{"compound": "strontium aluminum osmium oxide SrAlOsO5", "space_group": "C2/c", "method": "r²SCAN shifted to the HSE06 gap", "refractive index at 589 nm (perpendicular to the bc plane)": 2.20, "refractive index at 589 nm (along b)": 2.20, "refractive index at 589 nm (along c)": 3.16}